DFT results

1. wurtzite CdSe [P63mc]: r²SCAN hole Fröhlich polaron binding energy 27 meV, electron Fröhlich polaron binding energy 10 meV
2. C18H20N2O6S2 [C2]: r2SCAN+rVV10 electron effective mass 7.30 m_e
3. TaCu3Se2S2 [Cmm2]: r²SCAN n (E ∥ a) 2.512, refractive index for polarisation parallel to the b-axis 2.485, refractive index for light polarized along the c axis 2.484
4. Sc5PtAu4 intermetallic [P4/mmm], (110) face, 4.7 Å thick film: r2SCAN+SOC (remark: doubtful) electronic density of states near the Fermi level (within about 0.2 eV) 0.838 states/eV per atom
5. a-Al0.61Hf0.18Si0.14Zr0.07O1.695: r2SCAN+rVV10 (remark: a learned potential made the glass; this method failed its lab check; its conductivities tend to be low) κ_AF(300 K) 1.05 W/m-K, heat diffusivity at room temperature 0.428 mm²/s
6. TiMo intermetallic [Pm-3m], spin-paired calculation: r²SCAN density ρ 7.61 g/cm^3, E_coh 5.15 eV/atom, DOS at E_F 1.82 per eV per atom
7. W2O11P2 [Pnnm]: r2SCAN with spin–orbit coupling valence-band spin splitting Δ_v 0.00 meV, linear spin-splitting coefficient for holes 0.00 eV Å, conduction-band spin splitting 0.00 meV, SOC-induced spin-splitting parameter α (conduction band) 0.00 eV Å
8. ScPd6Ga intermetallic [Cmmm]: r²SCAN ħω_p 3.72 eV, root mean square (RMS) electron velocity on the Fermi surface 4.27 ×10⁵ m/s, product of resistivity and mean free path 18.0 ×10⁻¹⁶ Ω m², lowest free-carrier plasma energy 3.25 eV, maximum plasma energy ħω_p 3.99 eV, ρλ along the most favorable axis 15.0 ×10⁻¹⁶ Ω m²
9. scheelite-type WBaO4 [I41/a]: an estimate of Ce³⁺'s light (r2SCAN+U ΔSCF and a learned potential's force constants) predicted Stokes shift ΔS of the Ce³⁺ activator 0.24 eV, estimated FWHM of each of the two Ce³⁺ emission bands at room temperature 202 meV
10. La6FeCoIn2 intermetallic [I4mm]: r²SCAN density ρ 6.63 g/cm^3
11. MnNiAl intermetallic [Imma]: r²SCAN density ρ 5.92 g/cm^3, E_coh 4.23 eV/atom, DOS at E_F 0.107 per eV per atom
12. Hf5Te4 [I4/m], La substituting for Hf (13-fold site), 20% La: AM05 electronic density of states near the Fermi level (within about 0.4 eV) 0.795 states/eV per atom
13. AgP15 [P-1], at 600 K: r2SCAN+rVV10 cubic anharmonic force as a percentage of the harmonic force at classical thermal displacements 21, Γ_4ph as a percentage of Γ_total for heat-carrying phonons 13, percent of lattice heat conduction due to interband phonon tunneling 17
14. ZrIrZn2 [Pmmn]: r²SCAN Zn quadrupolar coupling magnitude 11.4 MHz, highest ν_NQR(Zn) 3.12 MHz
15. lanthanum zinc palladium oxide (La2ZnPdO6) [P21/c], Zn_{La}: r2SCAN with HSE06 band edges acceptor ionization energy (0/−) 0.45 eV, (0/−) acceptor level below the conduction band 2.49 eV
16. C7H7CuINO [P212121]: r2SCAN+rVV10 Cu quadrupolar coupling magnitude 28.6 MHz, highest ν_NQR(Cu) 14.8 MHz, electric field gradient V_zz at O -18.5 ×10²¹ V/m², η_Q(O) 0.32, O quadrupolar coupling magnitude 11.4 MHz, highest ν_NQR(O) 3.36 MHz
17. samarium bromide (SmBr3) [Cmcm], absolute temperature 600 K: r2SCAN+rVV10 heat-carrier mean free path (median) 6.3 nm, thermal-conductivity-weighted median phonon group velocity 1.6 km/s, median phonon scattering time for heat-carrying modes 3.8 ps
18. AgCu2Al4 [I4/mmm]: MACE-MPA-0 (machine-learned potential) (remark: without LO-TO splitting) top zone-centre optical mode 342 cm^-1
19. Tl3PO4 [P63], (11-20) face, terminated by Tl over Tl: r²SCAN vertical relaxation of surface thallium (negative towards the centre of the slab) -0.11 Å
20. Rb2BeI4 [P21/m]: r2SCAN+rVV10 mean net atomic charge of Rb from Bader analysis 0.84 e, mean net atomic charge of Be from Bader analysis 1.62 e, mean net atomic charge of I from Bader analysis -0.82 e
21. As2Se3 [C2/m], absolute temperature 300 K: r2SCAN+rVV10 heat-carrier mean free path (median) 12 nm, thermal-conductivity-weighted median phonon group velocity 1.7 km/s, median phonon scattering time for heat-carrying modes 6.9 ps
22. barium strontium copper phosphide (BaSrCu2P2) [P-3m1]: HSE06 (remark: without LO-TO splitting) top zone-centre optical mode 243 cm^-1
23. MgAg5Ga6 [C2/m], (010) surface, 4.4 Å film: LDA WF 4.79 eV
24. terbium titanium oxide (Tb2Ti2O7) [Fd-3m]: r²SCAN E(VB) − E(VB−1) 0.00 eV